DFT results

With r2SCAN+rVV10, we obtain for rhombohedral ZrY3K3Se8 (R-3m, no. 166) a distance to the convex hull of 10 meV per atom, a cohesion energy of 4.84 eV/atom and a mass density of 4.13 g cm⁻³. With DFT (r2SCAN), we obtain for trigonal RhBaAsO6 (P312, no. 149) a distance to the convex hull of 96 meV per atom, a cohesion energy of 4.66 eV/atom and a mass density of 5.31 g cm⁻³. With r2SCAN+rVV10, we obtain for monoclinic WBa4N4Cl2 (P21/m, no. 11) a distance to the convex hull of 0.0 meV per atom, a cohesion energy of 5.26 eV/atom, a mass density of 5.24 g cm⁻³ and a formation energy with SOC of -1.702 eV/atom. With r2SCAN+rVV10, we obtain for LaAmBr4 (C2/c) a distance to the convex hull of 0.0 meV per atom, a cohesion energy of 4.22 eV/atom, a mass density of 6.29 g cm⁻³ and a formation energy with SOC of -2.041 eV/atom. Calculations on TlBa2AcF8 (I-4m2) with DFT (r2SCAN) yield a distance to the convex hull of 26 meV per atom, a cohesion energy of 5.30 eV/atom, a mass density of 6.03 g cm⁻³ and a formation energy with SOC of -3.887 eV/atom. Calculations on trigonal Pd2CsTe3 (P-3m1, no. 164) with r2SCAN+rVV10 yield a distance to the convex hull of 23 meV per atom, a cohesion energy of 3.49 eV/atom, a mass density of 6.13 g cm⁻³ and a formation energy with SOC of -0.620 eV/atom. With DFT (r2SCAN), we obtain for monoclinic Cs2NpO10S2 (P21/c, no. 14) a distance to the convex hull of 0.0 meV per atom, a cohesion energy of 4.87 eV/atom, a mass density of 4.42 g cm⁻³ and a formation energy with SOC of -2.202 eV/atom. Calculations on C10H11NO4 (P-1) with r2SCAN+rVV10 yield a distance to the convex hull of 304 meV per atom, a cohesion energy of 4.82 eV/atom and a mass density of 1.49 g cm⁻³. With DFT (r2SCAN), we obtain for tetragonal Bi4Pt4Hf3 (I-42m, no. 121) a distance to the convex hull of 57 meV per atom, a cohesion energy of 5.34 eV/atom, a mass density of 13.31 g cm⁻³ and a formation energy with SOC of -0.645 eV/atom. Calculations on monoclinic SnNpRb2Se4 (P2/m, no. 10) with r2SCAN+rVV10 yield a distance to the convex hull of 23 meV per atom, a cohesion energy of 3.94 eV/atom, a mass density of 5.56 g cm⁻³ and a formation energy with SOC of -1.324 eV/atom. Calculations on triclinic KAuI4O12 (P1, no. 1) with DFT (r2SCAN) yield a distance to the convex hull of 0.0 meV per atom, a cohesion energy of 2.87 eV/atom, a mass density of 5.20 g cm⁻³ and a formation energy with SOC of -0.449 eV/atom. With r2SCAN+rVV10, we obtain for K2CaSnSe4 (I-42m) a distance to the convex hull of 32 meV per atom, a cohesion energy of 3.63 eV/atom, a mass density of 4.00 g cm⁻³ and a formation energy with SOC of -1.340 eV/atom. With DFT (r2SCAN), we obtain for monoclinic FeSbSe (P21/c, no. 14) a distance to the convex hull of 137 meV per atom, a cohesion energy of 3.38 eV/atom, a mass density of 7.90 g cm⁻³ and a formation energy with SOC of -0.135 eV/atom. Experimentally, it has a density of 7.65 g/cm³ (arsenopyrite type, 298 K, X-ray density). Calculations on tetragonal AlAg2AsSe4 (I-4, no. 82) with r2SCAN+rVV10 yield a distance to the convex hull of 127 meV per atom, a cohesion energy of 3.29 eV/atom and a mass density of 5.08 g cm⁻³. With DFT (r2SCAN), we obtain for LiAgO2 (P42/mmc) a distance to the convex hull of 0.0 meV per atom, a cohesion energy of 3.43 eV/atom and a mass density of 5.29 g cm⁻³. With r2SCAN+rVV10, we obtain for Ba6Bi2SbI3 (C2/m) a distance to the convex hull of 0.0 meV per atom, a cohesion energy of 3.74 eV/atom, a mass density of 5.27 g cm⁻³ and a formation energy with SOC of -1.600 eV/atom. With DFT (r2SCAN), we obtain for tetragonal RhPdGeO6 (P42nm, no. 102) a distance to the convex hull of 39 meV per atom, a cohesion energy of 4.42 eV/atom and a mass density of 6.89 g cm⁻³. Calculations on Mg2SnVO6 (P1) with r2SCAN+U yield a distance to the convex hull of 52 meV per atom, a mass density of 4.97 g cm⁻³ and a formation energy with SOC of -2.524 eV/atom. With r2SCAN+rVV10, we obtain for monoclinic AcCa2KSe4 (P2/m, no. 10) a distance to the convex hull of 55 meV per atom, a cohesion energy of 4.66 eV/atom, a mass density of 4.72 g cm⁻³ and a formation energy with SOC of -2.159 eV/atom. Calculations on orthorhombic ZnPd(NH3)4(C2O4)2·4H2O (I222, no. 23) with r2SCAN+rVV10 yield a distance to the convex hull of 57 meV per atom, a cohesion energy of 4.15 eV/atom and a mass density of 2.14 g cm⁻³. With DFT (r2SCAN), we obtain for monoclinic Nb2Mg2O7 (C2/m, no. 12) a distance to the convex hull of 65 meV per atom, a cohesion energy of 6.22 eV/atom and a mass density of 3.88 g cm⁻³. Calculations on orthorhombic CeLi4O4 (Cmcm, no. 63) with DFT (r2SCAN) yield a distance to the convex hull of 49 meV per atom, a cohesion energy of 4.92 eV/atom and a mass density of 4.00 g cm⁻³. Calculations on triclinic ScCuRbBr6 (P1, no. 1) with r2SCAN+rVV10 yield a distance to the convex hull of 52 meV per atom, a cohesion energy of 3.43 eV/atom and a mass density of 3.95 g cm⁻³. With DFT (r2SCAN), we obtain for BaGa2GeS6 (P1) a distance to the convex hull of 0.0 meV per atom, a cohesion energy of 4.04 eV/atom and a mass density of 3.80 g cm⁻³. Experiment gives BaGa2GeS6 (trigonal, R3) a density of 3.902 g/cm³ (calculated from lattice parameters, X-ray). Calculations on trigonal PuNiPbO6 (P-31c, no. 163) with r2SCAN+U yield a distance to the convex hull of 143 meV per atom and a mass density of 8.87 g cm⁻³. Calculations on Na2NpO3 (C2/m) with DFT (r2SCAN) yield a distance to the convex hull of 0.0 meV per atom, a cohesion energy of 5.17 eV/atom, a mass density of 6.46 g cm⁻³ and a formation energy with SOC of -2.666 eV/atom. With r2SCAN+rVV10, we obtain for monoclinic CuPO4 (Cc, no. 9) a distance to the convex hull of 120 meV per atom, a cohesion energy of 4.76 eV/atom and a mass density of 3.85 g cm⁻³. With DFT (r2SCAN), we obtain for monoclinic CrHgPoO6 (C2/c, no. 15) (remark: One compound that might be among its lowest competing phases, Hg3CrPo2O8 (structure by analogy, space group P2_1/c, with 56 atoms in its primitive cell), went uncalculated, so the energy above the hull may be too low) a distance to the convex hull of 153 meV per atom. Calculations on monoclinic ZrAgRbTe3 (P21/m, no. 11) with r2SCAN+rVV10 yield a distance to the convex hull of 0.0 meV per atom, a cohesion energy of 3.87 eV/atom, a mass density of 5.76 g cm⁻³ and a formation energy with SOC of -0.948 eV/atom. Calculations on tetragonal TlK5F8 (I-4, no. 82) with DFT (r2SCAN) yield a distance to the convex hull of 30 meV per atom, a cohesion energy of 3.66 eV/atom, a mass density of 4.16 g cm⁻³ and a formation energy with SOC of -2.699 eV/atom. Calculations on SrMoON2 (Pmc21) with DFT (r2SCAN) yield a distance to the convex hull of 29 meV per atom, a cohesion energy of 5.41 eV/atom and a mass density of 5.53 g cm⁻³. Calculations on orthorhombic Sr3SiAs4 (Pnma, no. 62) with r2SCAN+rVV10 yield a distance to the convex hull of 47 meV per atom, a cohesion energy of 3.89 eV/atom and a mass density of 4.62 g cm⁻³.